Computed values

| compound | symmetry | case | theory | remark | result |
|---|---|---|---|---|---|
| HgAg₂Br₂I₂ | P1 | +0.75% biaxial strain in the (010) plane | r2SCAN | - | lowest optical phonon frequency at Γ (imaginary shown as negative) 21.49 cm-1; one-third of the trace of the high-frequency dielectric tensor 4.560; directionally averaged long-wavelength refractive index 2.135 |
| Ca₃SeC₃ | P6̄m2 | -0.75% uniaxial strain along [0001] | r2SCAN | - | lowest optical phonon frequency at Γ (imaginary shown as negative) 88.63 cm-1 |
| wolframite-type TaGaO₄ | - | +1% uniaxial strain along [100], other dimensions held | PBEsol | - | lowest optical phonon frequency at Γ (imaginary shown as negative) 111.9 cm-1; one-third of the trace of the high-frequency dielectric tensor 5.088; directionally averaged long-wavelength refractive index 2.256 |
| ScHBrI | R3m | - | LDA | - | lowest optical phonon frequency at Γ (imaginary shown as negative) 95.23 cm-1 |
| Ga₃BAs₄ | P4̄m2 | on the lattice of Ga3BP4 | HSE06 | - | lowest optical phonon frequency at Γ (imaginary shown as negative) 50.34 cm-1 |
| Mg₃PCl₃ | Pm | - | r2SCAN | - | lowest optical phonon frequency at Γ (imaginary shown as negative) 64.33 cm-1; one-third of the trace of the high-frequency dielectric tensor 3.134; directionally averaged long-wavelength refractive index 1.770 |
| LaEuNi2O6 | P4/mmm | - | MACE-MPA-0 (machine-learned potential) | - | lowest optical phonon frequency at Γ (imaginary shown as negative) 11.04 cm-1 |
| Sn₂Pb₂S₃Se | R3m | - | PBEsol | - | lowest optical phonon frequency at Γ (imaginary shown as negative) 37.27 cm-1 |
| SeO₂ | Aea2 | - | rVV10 | - | lowest optical phonon frequency at Γ (imaginary shown as negative) -28.55 cm-1 |
| TaMo7 | P4/mmm | - | PBEsol | - | lowest optical phonon frequency at Γ (imaginary shown as negative) 136.4 cm-1 |
| TiSTe | P6₃mc | - | rVV10 | - | lowest optical phonon frequency at Γ (imaginary shown as negative) 22.95 cm-1 |
| Cu₂Si | Immm | - | LDA | - | lowest optical phonon frequency at Γ (imaginary shown as negative) 147.4 cm-1 |
| InAg₂ | Cmcm | -0.75% biaxial strain in the (001) plane | PBEsol | doubtful: the k-mesh, or the interpolation on it, may be too coarse | lowest optical phonon frequency at Γ (imaginary shown as negative) 63.88 cm-1 |
| AlPt₂TiSr | I4̄m2 | - | PET-MAD-S 1.6 (machine-learned potential) | - | lowest optical phonon frequency at Γ (imaginary shown as negative) 105.3 cm-1 |
| Bi₂ZrCu₂ | P3̄m1 | - | HSE12 | - | lowest optical phonon frequency at Γ (imaginary shown as negative) 60.44 cm-1 |
| V₂SiSb₃ | P4̄m2 | - | SevenNet-l3i5 (machine-learned potential) | - | lowest optical phonon frequency at Γ (imaginary shown as negative) 80.50 cm-1 |